crystal	space group	functional	result
LaSnPb2	P4/mmm	DFT (PBEsol)	cell volume V (Z = 1) 113.1 Å³; volume per atom 28.27 Å³
intermetallic MgRh2In	#123	DFT (r2SCAN)	volume of the unit cell (Z = 1) 62.37 Å³
scandium silver sulfide (ScAgS2)	#5	DFT (PBEsol)	unit cell volume (8 atoms) 150.7 Å³
BaLa2O4	Cmcm	DFT (r2SCAN)	volume of the unit cell (28 atoms) 515.2 Å³; volume per atom 18.40 Å³
Cs(PF6)He2	#225	r2SCAN0	unit cell volume 778.8 Å³; number of formula units Z 4
CdCl2 (cadmium chloride)	#166	PET-OMat-S+D3(BJ) (machine-learned potential)	volume of the unit cell (hexagonal axes) 226.9 Å³; number of formula units Z 3
ScVSiGe	#26	PET-MAD-S 1.6 (machine-learned potential)	unit cell volume (8 atoms) 126.9 Å³
ordered Zr0.75Ti0.25NH	#107	DFT (r2SCAN)	unit-cell volume (24 atoms) 268.8 Å³; volume per atom 11.20 Å³
intermetallic Fe2CoNi	#225	DFT (PBE)	cell volume V (16 atoms) 185.0 Å³; volume per atom 11.56 Å³
β-sodium disulfide	-	DFT (PBE)	cell volume V (8 atoms) 180.8 Å³
intermetallic MoCu	#166	PET-OMat-S (machine-learned potential)	volume of the conventional unit cell (hexagonal axes, Z = 3) 84.56 Å³
NiSO4 (nickel sulfate)	#63	r2SCAN+D3	unit cell volume (Z = 4) 251.8 Å³